Calculated properties

compound, symmetry, case, functional, remark, result
silver cobaltite, P6₃/mmc, Co self-interstitial, r2SCAN with HSE06 band edges, -, "ZPL of the conduction-band-to-defect transition (initial charge state +1) 1.46 eV; d_FC (electron capture, initial charge state +1) 0.05 eV; luminescence peak if a centre of charge +1 captures an electron radiatively 1.41 eV; full width at half maximum of the emission band at 300 K for electron capture at charge +1 0.11 eV"
rutile tin(IV) oxide, -, substitutional Nb on the Sn site, r2SCAN with HSE06 band edges, further charges may be stable, "zero-phonon line for hole capture in charge state 0 2.58 eV; reorganization energy for hole capture by the q = 0 defect 0.70 eV; ⟨ħω⟩ (h⁺ capture, initial q = 0) 79 meV; lower bound on the HR factor for hole capture at charge 0 8.9; vertical emission energy for radiative hole capture by the 0 state 1.88 eV"